At the r²SCAN level, ZnPtMg2 [P4/mmm, No. 123] shows a unit cell volume of 64.46 Å³, a number of atoms in the cell of 4 and a volume per atom of 16.11 Å³.

At the r2SCAN+rVV10 level, MoCa2O5 [I4mm, No. 107] shows a unit-cell volume (16 atoms) of 251.9 Å³ and a volume per atom of 15.74 Å³.

At the PET-OMAD-S (machine-learned potential) level, cubic AlP shows a volume of the unit cell (8 atoms) of 163.7 Å³.

At the LDA level, Pb3BaSb2O [I4mm, No. 107] shows a unit cell volume of 395.1 Å³ and a number of atoms in the cell of 14.

At the GGA-PBE level, AlCo2La2As [P4mm, No. 99] shows a volume of the unit cell of 126.3 Å³ and a number of atoms in the cell of 6.

According to PET-OMat-S+D3(BJ) (machine-learned potential), InCd2NaSe2S2 [Fmm2, No. 42] has a cell volume of 877.2 Å³ and a number of atoms in the cell of 32.

At the r²SCAN level, Sn2Ni3Ti2 [R3m, No. 160] shows a volume of the conventional unit cell (hexagonal axes, Z = 3) of 322.8 Å³.

At the GGA-PBE level, zinc-blende SiGe shows a unit cell volume of 175.3 Å³ and a number of atoms in the cell of 8.

According to GGA-PBEsol, InN [F-43m] has a cell volume V of 123.4 Å³ and a number of atoms in the cell of 8.

According to rev-vdW-DF2, ZnPb7I16 [C2/m, No. 12] has a volume of the unit cell (48 atoms) of 1990 Å³ and a volume per atom of 41.46 Å³.

According to r2SCAN+D4, Sr2CaPBi [P4/mmm] has a cell volume V of 178.8 Å³, a number of formula units Z of 1 and a volume per atom of 35.75 Å³.

According to AM05, A15 V3Au [Pm-3n] has a cell volume V of 110.8 Å³ and a number of formula units Z of 2.

According to GGA-PBEsol, In2Au3Ag3 [Pmm2, No. 25] has a conventional cell volume (Z = 1) of 145.0 Å³.

According to PET-OMat-S (machine-learned potential), InAl2Se2S2 [Cm, No. 8] has a conventional cell volume (14 atoms) of 296.1 Å³ and a volume per atom of 21.15 Å³.

At the GGA-PBEsol level, Zr5HfN6 [P-6m2, No. 187] shows a unit cell volume (Z = 1) of 140.6 Å³ and a volume per atom of 11.72 Å³.

At the PET-MAD-S 1.6+D3(BJ) (machine-learned potential) level, Sc2In2Ga3N7 [Cm] shows a cell volume V of 302.0 Å³, a number of atoms in the cell of 28 and a volume per atom of 10.78 Å³.

At the r²SCAN level, Zn2FeHf [P3m1, No. 156] shows a cell volume V (Z = 3) of 180.6 Å³ and a volume per atom of 15.05 Å³.

At the r2SCAN+rVV10 level, anti-K2NiF4-type Ca4As2O shows a cell volume (14 atoms) of 313.1 Å³.

At the GGA-PBEsol level, rock-salt RbI [Fm-3m, No. 225] shows a volume of the unit cell (8 atoms) of 389.0 Å³.

According to PET-MAD-S 1.6 (machine-learned potential), Ca3N2 [C2/m] has a conventional cell volume (Z = 6) of 514.2 Å³.

According to r2SCAN+D3(BJ)-ATM+SOC, Ga2Ir2YMg [P-3m1, No. 164] has a volume of the conventional unit cell (Z = 1) of 104.5 Å³.

According to GGA-PBEsol, AlBN2 [P-4m2] has a volume of the conventional unit cell (Z = 2) of 64.21 Å³ and a volume per atom of 8.026 Å³.

At the r²SCAN level, Co3Se4 [P2/m] shows a unit cell volume (Z = 1) of 118.1 Å³.

At the r²SCAN level, Ta4GeP [P4/mcc, No. 124] shows a unit cell volume (12 atoms) of 192.8 Å³.